I12 K4 O1 Ti4 (space group Cm, no. 8) by r2SCAN+U+rVV10 -> calculated band gap 1.22 eV